DFT results

| Compound | Space group | Method | Result |
|---|---|---|---|
| Rb2CrAs2 | Ibam | r²SCAN+rVV10 | worst-axis ρ$_{0λ}$ 118 ×10⁻¹⁶ Ω m²; spin polarization of the current 100 % |
| Nb3Mn | Fm-3m | r2SCAN | unscreened Drude plasma energy 5.19 eV; lowest plasmon energy ħω_pl 10.94 eV; −Re(ε)/Im(ε) at a wavelength of 633 nm 0.33; solar absorptivity of the opaque material 32 %; visible light transmission (VLT) through a 10 nm film 14 %; avg. Im ε$_{inter}$ for λ from 800 to 2500 nm 64 |
| CuFeBr3Cl | P1 | r²SCAN+U+rVV10 shifted to the HSE06 gap | long-wavelength refractive index 2.23; electronic contribution to the dielectric constant 4.95; real part of the complex refractive index at 589 nm 3.30; zero-frequency electronic birefringence Δn(0) 0.165; birefringence Δn at 589 nm 0.722; direct absorption onset at α = 1 μm⁻¹ 2.11 eV |
| Ni$_{2}$LiO$_{4}$ | Imma | r²SCAN+U | largest atomic magnetic moment 0.95 μ_B; magnetization 0.18 T; energy gain of the FM state over the most stable alternative spin configuration 3.5 meV per magnetic atom |